DFT results

Task: estimate the DFT (r2SCAN) result for Ti<sub>4</sub>CN<sub>3</sub> [R-3m].
Answer: shear modulus 206 GPa and Young's modulus 499 GPa